r2SCAN gives YbGe(PO4)2 (C2/c) an energy above hull of 80 meV/atom, a cohesive energy of 5.44 eV/atom, a states at Fermi level of 0.17 per eV per atom, an unenhanced Sommerfeld coefficient of 4.7 mJ/(mol K²), a density of 5.17 g/cm³ and a formation energy with spin-orbit coupling of -2.478 eV/atom.
r2SCAN gives Sr2Pt2Al (Immm) an energy above hull of 28 meV/atom, a cohesive energy of 4.65 eV/atom, a states at Fermi level of 0.38 per eV per atom, an unenhanced Sommerfeld coefficient of 4.50 mJ/(mol K²), a density of 8.23 g/cm³ and a formation energy with spin-orbit coupling of -0.915 eV/atom.
r2SCAN gives Zr4AuGe (P4/mcc) an energy above hull of 48 meV/atom, a cohesive energy of 5.59 eV/atom, a states at Fermi level of 0.93 per eV per atom, an unenhanced Sommerfeld coefficient of 13.20 mJ/(mol K²), a density of 8.50 g/cm³ and a formation energy with spin-orbit coupling of -0.602 eV/atom.
r2SCAN predicts that Nb5O9 (P-1) has an energy above hull of 78 meV/atom, a cohesive energy of 6.76 eV/atom, a states at Fermi level of 0.18 per eV per atom, an unenhanced Sommerfeld coefficient of 5.9 mJ/(mol K²) and a density of 6.09 g/cm³.
r2SCAN gives Cu2MgF6 (Pnnm) a vibrational entropy (50 K) of 13.5 J/(mol K), a vibrational entropy (100 K) of 52.2 J/(mol K), a vibrational entropy (200 K) of 137.7 J/(mol K), a vibrational entropy (298 K) of 207.0 J/(mol K), a vibrational entropy (600 K) of 349.2 J/(mol K) and a vibrational entropy (1000 K) of 460.8 J/(mol K).
r2SCAN gives Mg2Ni7P4 (Pmn21) an energy above hull of 0.0 meV/atom, a cohesive energy of 4.40 eV/atom, a states at Fermi level of 0.50 per eV per atom, an unenhanced Sommerfeld coefficient of 15.2 mJ/(mol K²) and a density of 6.02 g/cm³.
r2SCAN gives Y2Zr (I4/mmm) an energy above hull of 130 meV/atom, a cohesive energy of 4.51 eV/atom, a states at Fermi level of 1.01 per eV per atom, an unenhanced Sommerfeld coefficient of 7.11 mJ/(mol K²) and a density of 5.00 g/cm³.
r2SCAN predicts that La2RhPd3Ge4 (P-4m2) has an energy above hull of 21 meV/atom, a cohesive energy of 5.00 eV/atom, a states at Fermi level of 0.55 per eV per atom, an unenhanced Sommerfeld coefficient of 12.9 mJ/(mol K²) and a density of 8.54 g/cm³.
r2SCAN gives Cs4NaCd3F12 (Im-3m) an energy above hull of 0.0 meV/atom, a cohesive energy of 3.53 eV/atom, a states at Fermi level of 0.33 per eV per atom, an unenhanced Sommerfeld coefficient of 15.4 mJ/(mol K²) and a density of 5.21 g/cm³.
r2SCAN predicts that BaLa2MnS5 (I4/mcm) has an isochoric heat capacity (50 K) of 76.5 J/(mol K), an isochoric heat capacity (100 K) of 146.7 J/(mol K), an isochoric heat capacity (200 K) of 195.3 J/(mol K), an isochoric heat capacity (298 K) of 209.7 J/(mol K), an isochoric heat capacity (600 K) of 220.5 J/(mol K) and an isochoric heat capacity (1000 K) of 223.2 J/(mol K).
r2SCAN predicts that TiV2Ni9 (P4/mmm) has an energy above hull of 55 meV/atom, a cohesive energy of 4.91 eV/atom, a states at Fermi level of 0.77 per eV per atom, an unenhanced Sommerfeld coefficient of 21.7 mJ/(mol K²) and a density of 8.42 g/cm³.
r2SCAN gives Ni5CuAl2 (I4/mmm) an energy above hull of 7 meV/atom, a cohesive energy of 4.69 eV/atom, a states at Fermi level of 0.49 per eV per atom, an unenhanced Sommerfeld coefficient of 9.36 mJ/(mol K²) and a density of 7.70 g/cm³.